{"compound": "Rh2PtB2", "space_group": "Cc, monoclinic", "method": "r²SCAN", "unscreened plasma energy of free electrons [eV]": 3.14, "least unscreened plasma energy over polarisations [eV]": 3.00, "lowest plasmon [eV]": 23.26, "sunlight absorbed by an opaque piece [%]": 45, "daylight through a 10 nm film [%]": 32, "width of hyperbolic range [eV]": 0.00}
{"compound": "SrRhO2", "space_group": "Cmcm, orthorhombic", "method": "r²SCAN", "unscreened plasma energy of free electrons [eV]": 3.07, "least unscreened plasma energy over polarisations [eV]": 0.45, "lowest plasmon [eV]": 2.42, "width of clear window above plasmon [eV]": 0.42, "sunlight absorbed by an opaque piece [%]": 69, "daylight through a 10 nm film [%]": 89}
{"compound": "Nb3Ru", "space_group": "Cmcm, orthorhombic", "method": "r²SCAN", "unscreened plasma energy of free electrons [eV]": 5.46, "least unscreened plasma energy over polarisations [eV]": 5.30, "lowest plasmon [eV]": 10.96, "plasmonic quality −ε1/ε2 at 633 nm": 0.28, "sunlight absorbed by an opaque piece [%]": 31, "daylight through a 10 nm film [%]": 12}
{"compound": "Y5SiBi4", "space_group": "I4/m", "method": "r2SCAN+rVV10", "unscreened plasma energy of free electrons [eV]": 2.98, "lowest plasmon [eV]": 14.72, "sunlight absorbed by an opaque piece [%]": 58, "daylight through a 10 nm film [%]": 44, "width of hyperbolic range [eV]": 0.00, "mean interband ε2 from 800 to 2500 nm": 19}
{"compound": "zinc", "space_group": "R-3m, rhombohedral", "lab value": "Zn (P63/mmc): plasma energy 10 eV", "method": "r²SCAN", "unscreened plasma energy of free electrons [eV]": 9.05, "least unscreened plasma energy over polarisations [eV]": 8.43, "lowest plasmon [eV]": 11.93, "plasmonic quality −ε1/ε2 at 633 nm": 0.18, "sunlight absorbed by an opaque piece [%]": 23, "daylight through a 10 nm film [%]": 6}
{"compound": "CaAgGa2", "space_group": "Pnma", "method": "r²SCAN", "unscreened plasma energy of free electrons [eV]": 3.91, "least unscreened plasma energy over polarisations [eV]": 2.99, "lowest plasmon [eV]": 12.15, "sunlight absorbed by an opaque piece [%]": 43, "daylight through a 10 nm film [%]": 15, "width of hyperbolic range [eV]": 0.00}
{"compound": "CuCoMn4S8", "space_group": "F-43m, cubic", "method": "r²SCAN", "unscreened plasma energy of free electrons [eV]": 2.03, "lowest plasmon [eV]": 20.53, "sunlight absorbed by an opaque piece [%]": 59, "daylight through a 10 nm film [%]": 45, "mean interband ε2 from 800 to 2500 nm": 17}
{"compound": "Y2Mn5B4", "space_group": "Fmmm", "method": "r²SCAN", "unscreened plasma energy of free electrons [eV]": 2.44, "least unscreened plasma energy over polarisations [eV]": 2.26, "lowest plasmon [eV]": 15.34, "sunlight absorbed by an opaque piece [%]": 50, "daylight through a 10 nm film [%]": 28, "width of hyperbolic range [eV]": 0.00}
{"compound": "YAg2SnCl8", "space_group": "P2/m, monoclinic", "method": "r2SCAN+rVV10", "unscreened plasma energy of free electrons [eV]": 1.52, "least unscreened plasma energy over polarisations [eV]": 0.58, "lowest plasmon [eV]": 0.91, "interband onset [eV]": 1.05, "width of clear window above plasmon [eV]": 0.13, "sunlight absorbed by an opaque piece [%]": 86}
{"compound": "LaMg3In4", "space_group": "P4/mmm", "method": "r²SCAN", "unscreened plasma energy of free electrons [eV]": 4.75, "least unscreened plasma energy over polarisations [eV]": 4.65, "lowest plasmon [eV]": 11.61, "plasmonic quality −ε1/ε2 at 633 nm": 0.97, "sunlight absorbed by an opaque piece [%]": 24, "daylight through a 10 nm film [%]": 20}
{"compound": "CaLa2MgRu", "space_group": "P4/mmm", "method": "r²SCAN", "unscreened plasma energy of free electrons [eV]": 2.91, "least unscreened plasma energy over polarisations [eV]": 2.61, "lowest plasmon [eV]": 11.16, "plasmonic quality −ε1/ε2 at 633 nm": 0.53, "sunlight absorbed by an opaque piece [%]": 40, "daylight through a 10 nm film [%]": 37}
{"compound": "WTeS", "space_group": "F-43m, cubic", "method": "r²SCAN", "unscreened plasma energy of free electrons [eV]": 2.04, "lowest plasmon [eV]": 20.91, "sunlight absorbed by an opaque piece [%]": 64, "daylight through a 10 nm film [%]": 50, "mean interband ε2 from 800 to 2500 nm": 14}
{"compound": "LaMg2Ga6", "space_group": "Immm", "method": "r²SCAN", "unscreened plasma energy of free electrons [eV]": 3.67, "least unscreened plasma energy over polarisations [eV]": 3.29, "lowest plasmon [eV]": 13.10, "sunlight absorbed by an opaque piece [%]": 39, "daylight through a 10 nm film [%]": 13, "width of hyperbolic range [eV]": 0.00}
{"compound": "YTa4C4", "space_group": "I4/m, tetragonal", "method": "r²SCAN", "unscreened plasma energy of free electrons [eV]": 4.25, "least unscreened plasma energy over polarisations [eV]": 3.33, "lowest plasmon [eV]": 20.38, "sunlight absorbed by an opaque piece [%]": 43, "daylight through a 10 nm film [%]": 24, "width of hyperbolic range [eV]": 0.00}
{"compound": "Sr3Mn2IrO9", "space_group": "P-3m1, trigonal", "method": "r2SCAN+U", "unscreened plasma energy of free electrons [eV]": 1.86, "least unscreened plasma energy over polarisations [eV]": 1.41, "lowest plasmon [eV]": 11.23, "sunlight absorbed by an opaque piece [%]": 69, "daylight through a 10 nm film [%]": 56, "width of hyperbolic range [eV]": 0.00}
{"compound": "LaY2Te3", "space_group": "P-3m1, trigonal", "method": "r2SCAN+rVV10", "unscreened plasma energy of free electrons [eV]": 5.12, "least unscreened plasma energy over polarisations [eV]": 5.05, "lowest plasmon [eV]": 15.38, "plasmonic quality −ε1/ε2 at 633 nm": 0.53, "sunlight absorbed by an opaque piece [%]": 45, "daylight through a 10 nm film [%]": 76}